Calculated properties

CrMoO₃ [R3̄, no. 148] by r2SCAN+U -> elastic constant (C11) 299 GPa, elastic constant (C12) 143 GPa, elastic constant (C13) 182 GPa, elastic constant (C33) 323 GPa, elastic constant (C44) 137 GPa, elastic constant (C14) -25.4 GPa
SrFe₃Cr₉O₁₉ [P6₃/mmc, no. 194] by DFT (r2SCAN) -> Curie Weiss temperature -549 K
Ba₄AgIn [C2/c, no. 15] by DFT (r2SCAN) -> magnetisation 0.003 T
KLuS₂ (potassium lutetium sulfide) [R3̄m, no. 166], holes by r2SCAN + SOC -> Seebeck coefficient at 600 K (doping 1e+18 per cm³) 631 μV/K, Seebeck coefficient at 600 K (doping 1e+19 per cm³) 434 μV/K, Seebeck coefficient at 600 K (doping 1e+20 per cm³) 247 μV/K, Seebeck coefficient at 600 K (doping 1e+21 per cm³) 92 μV/K